{"compound": "tetragonal TiV2Re3", "space_group": "P4/mmm", "method": "r²SCAN", "ε′(633 nm)": 4.1, "imaginary dielectric function ε_2(633 nm)": 24}
{"compound": "monoclinic La6As5S", "space_group": "C2/m", "method": "r2SCAN+rVV10", "ε′(633 nm)": 9.2, "imaginary dielectric function ε_2(633 nm)": 7.6}
{"compound": "orthorhombic CeMnAl2", "space_group": "Cmcm", "method": "r²SCAN", "ε′(633 nm)": 5.7, "imaginary dielectric function ε_2(633 nm)": 22}
{"compound": "Ti2MnIr2ZnAl2", "space_group": "P-4m2", "method": "r²SCAN", "ε′(633 nm)": 20, "imaginary dielectric function ε_2(633 nm)": 22}
{"compound": "tetragonal Ti4MoGa3", "space_group": "I4/mmm", "method": "r²SCAN", "ε′(633 nm)": 6.4, "imaginary dielectric function ε_2(633 nm)": 28}
{"compound": "monoclinic Ca2Pd6Ge", "space_group": "C2/m", "method": "r²SCAN", "ε′(633 nm)": -5.0, "imaginary dielectric function ε_2(633 nm)": 16}
{"compound": "hexagonal HoPtSn", "space_group": "P-62m", "method": "r²SCAN", "ε′(633 nm)": 3.0, "imaginary dielectric function ε_2(633 nm)": 23}
{"compound": "hexagonal Hf6WSb2", "space_group": "P-62m", "method": "r²SCAN", "ε′(633 nm)": 1.8, "imaginary dielectric function ε_2(633 nm)": 21}
{"compound": "monoclinic Nb6W2Mo", "space_group": "C2/m", "method": "r²SCAN", "ε′(633 nm)": -4.0, "imaginary dielectric function ε_2(633 nm)": 25}
{"compound": "tetragonal MoCr2Ni9", "space_group": "P4/mmm", "method": "r²SCAN", "ε′(633 nm)": -2.8, "imaginary dielectric function ε_2(633 nm)": 40}
{"compound": "rhombohedral Hf2PdZn16", "space_group": "R3m", "method": "r²SCAN", "ε′(633 nm)": 2.0, "imaginary dielectric function ε_2(633 nm)": 24}
{"compound": "monoclinic BaSr2In2Sb4", "space_group": "C2/m", "method": "r2SCAN+rVV10", "ε′(633 nm)": 10, "imaginary dielectric function ε_2(633 nm)": 11}
{"compound": "NbAgZn6", "space_group": "P4/mmm", "method": "r²SCAN", "ε′(633 nm)": 5.1, "imaginary dielectric function ε_2(633 nm)": 22}
{"compound": "orthorhombic ordered Hf0.5Zr0.5B2", "space_group": "Immm", "method": "r²SCAN", "ε′(633 nm)": 2.9, "imaginary dielectric function ε_2(633 nm)": 22}
{"compound": "tetragonal Ba2CaPt4Ga3", "space_group": "P-4m2", "method": "r²SCAN", "ε′(633 nm)": -3.9, "imaginary dielectric function ε_2(633 nm)": 13}
{"compound": "Y6AsP2Te3", "space_group": "C2/m", "method": "r2SCAN+rVV10", "ε′(633 nm)": 5.4, "imaginary dielectric function ε_2(633 nm)": 5.3}
{"compound": "tetragonal LaAu8Zn4", "space_group": "I4/mmm", "method": "r²SCAN", "ε′(633 nm)": -18, "imaginary dielectric function ε_2(633 nm)": 14}
{"compound": "rhombohedral AgGa6Al12", "space_group": "R-3", "method": "r²SCAN", "ε′(633 nm)": -49, "imaginary dielectric function ε_2(633 nm)": 27}
{"compound": "Mg6GaAl2", "space_group": "C2/c", "method": "r²SCAN", "ε′(633 nm)": -33, "imaginary dielectric function ε_2(633 nm)": 21}
{"compound": "La3Ni4In7", "space_group": "C2/m", "method": "r²SCAN", "ε′(633 nm)": -5.7, "imaginary dielectric function ε_2(633 nm)": 17}
{"compound": "orthorhombic La3Cu2Zn9", "space_group": "Immm", "method": "r²SCAN", "ε′(633 nm)": -8.9, "imaginary dielectric function ε_2(633 nm)": 20}
{"compound": "RuBr3", "space_group": "P63/mcm", "method": "r2SCAN+rVV10", "ε′(633 nm)": 8.6, "imaginary dielectric function ε_2(633 nm)": 2.6}
{"compound": "U3Fe2C5", "space_group": "I4/mmm", "method": "r²SCAN", "ε′(633 nm)": 3.5, "imaginary dielectric function ε_2(633 nm)": 19}
{"compound": "Ruddlesden-Popper Ba2RuO4", "method": "r²SCAN", "ε′(633 nm)": 5.6, "imaginary dielectric function ε_2(633 nm)": 0.66}